the Ge/amorphous Mg0.8Hf0.2O0.87N0.22 interface was studied in r2SCAN meta-GGA (remark: a learned potential made the glass; this method failed its lab check), where its insulator density equals 4.730 g/cm³ and its insulator's optical permittivity equals 3.634.
the GaN/amorphous Be2In2O5 interface was studied in r2SCAN meta-GGA (remark: a learned potential made the glass), where its insulator density equals 5.186 g/cm³ and its insulator's optical permittivity equals 3.635.